{"compound": "Ta6C5N", "space_group": "Amm2", "method": "vdW-DF-C09", "remark": "doubtful: it includes the strain energy of another functional's geometry", "mixing energy relative to TaN and TaC in the P-62m structure [meV per atom]": -20.50}